Calculated properties

[r2SCAN+rVV10] CsI (space group Fm-3m, cubic): unit cell volume (Z = 4) = 452.0 Å³, volume per atom = 56.50 Å³
[r2SCAN] ZrNbMo2 (space group P2/m): unit cell volume = 70.19 Å³, number of formula units Z = 1, volume per atom = 17.55 Å³
[PBEsol] Al3As4In2Sb (space group Imm2, orthorhombic): unit cell volume (20 atoms) = 523.3 Å³
[PET-OMat-S (machine-learned potential)] NaInO2 (space group I-42d) (remark: doubtful: it relaxed to a cell whose proportions differ from the given one's by over 8%): unit cell volume = 264.6 Å³, number of atoms in the cell = 16
[r2SCAN+D3(BJ)] CdO3Sn2 (space group Pmn2_1, orthorhombic): unit cell volume = 229.9 Å³, number of atoms in the cell = 12
[rVV10] 1T-SiTe2: unit cell volume = 86.09 Å³, number of formula units Z = 1, volume per atom = 28.70 Å³
[r2SCAN] BrCl5Cs2Os (space group I4mm, tetragonal): unit cell volume (18 atoms) = 562.9 Å³
[r2SCAN+rVV10] Ga2InSSe2 (space group P1, triclinic): unit cell volume = 301.4 Å³, number of atoms in the cell = 12